{"formula": "MgHg₂CdTe₄", "sg": "I-42m", "xc": "HSE06+D3", "formation energy per atom [eV atom⁻¹]": -0.45}